Simulation summary

humboldtine (FeC2O4·2H2O) / r2SCAN+U+rVV10 / mean Bader charge on iron atoms: 1.53 e / mean Bader charge on hydrogen atoms: 0.65 e / mean Bader charge on carbon atoms: 1.74 e / mean Bader charge on oxygen atoms: -1.27 e
trigonal VSi2C3 (P3m1) / r²SCAN / magnetic moment per atom: 0.16 μB per atom